According to vdW-DF3-opt1, Rh5RuAl6 intermetallic (space group Cmmm, #65) has a conventional cell volume of 316.8 Å³ and a number of formula units Z of 2.
At the r2SCAN meta-GGA level, Tl2PbMo2O8 (space group R-3m) shows a conventional cell volume (hexagonal axes) of 684.5 Å³ and a number of formula units Z of 3.
At the HISS level, Al5N4As (space group Imm2, #44) shows a conventional cell volume (Z = 2) of 238.7 Å³ and a volume per atom of 11.93 Å³.
According to SevenNet-l3i5 (machine-learned potential), Ta2O5 (tantalum oxide) (space group I4/mmm, #139) has a conventional cell volume (Z = 2) of 269.9 Å³ and a volume per atom of 19.28 Å³.
At the r2SCAN+rVV10 level, TiBr2F (space group P42/mmc, #131) shows a conventional cell volume of 185.5 Å³, a number of formula units Z of 2 and a volume per atom of 23.19 Å³.
According to r2SCAN+rVV10, BaCu2HfSe4 (barium copper hafnium selenide) (space group I222, #23) has a conventional cell volume of 422.1 Å³ and a number of atoms in the cell of 16.
According to r2SCAN meta-GGA, CaYS2 (space group P4/nmm) has a conventional cell volume (Z = 2) of 175.0 Å³ and a volume per atom of 21.88 Å³.
According to r2SCAN meta-GGA, Fe4Co2NiIr intermetallic (space group P4mm, #99) has a conventional cell volume of 95.76 Å³ and a number of atoms in the cell of 8.
According to DFT (PBEsol), As2Te3 (space group R-3c, #167) has a conventional cell volume (hexagonal axes, Z = 6) of 875.3 Å³.
According to r2SCAN meta-GGA, BaScSiF (space group P4/nmm, #129) has a conventional cell volume of 201.2 Å³, a number of atoms in the cell of 8 and a volume per atom of 25.16 Å³.
According to SevenNet-0 (machine-learned potential), Pt2CuAl6 intermetallic (space group I4/mmm, #139) has a conventional cell volume of 306.2 Å³ and a number of atoms in the cell of 18.
According to DFT (PBEsol), KNaSn2O3 (potassium sodium tin oxide) (space group Cm, #8) has a conventional cell volume of 279.0 Å³ and a number of atoms in the cell of 14.